{"compound": "BaSr2BiO6", "space_group": "#14", "method": "r²SCAN", "energy above hull (E_hull) [meV/atom]": 123, "atomization energy per atom [eV per atom]": 4.64, "D(EF) [per eV per atom]": 0.28, "bare Sommerfeld coefficient [mJ/(mol K²)]": 6.6, "density [g/cc]": 6.00, "formation energy with SOC [eV per atom]": -2.095}
{"compound": "Ta3CuAl2C", "space_group": "#227", "method": "r²SCAN", "energy above hull (E_hull) [meV/atom]": 0.0, "atomization energy per atom [eV per atom]": 6.61, "D(EF) [per eV per atom]": 0.33, "bare Sommerfeld coefficient [mJ/(mol K²)]": 5.39, "density [g/cc]": 11.3, "formation energy with SOC [eV per atom]": -0.536}
{"compound": "Ba2PtIn7", "space_group": "#115", "method": "r²SCAN", "energy above hull (E_hull) [meV/atom]": 74, "atomization energy per atom [eV per atom]": 3.19, "D(EF) [per eV per atom]": 0.44, "bare Sommerfeld coefficient [mJ/(mol K²)]": 10.3, "density [g/cc]": 7.39, "formation energy with SOC [eV per atom]": -0.530}
{"compound": "NiAs-type CoSb", "space_group": "P63/mmc", "method": "PBEsol+DMFT", "coefficient of the T-linear term in the electronic heat capacity [mJ/(mol K²)]": 3.874}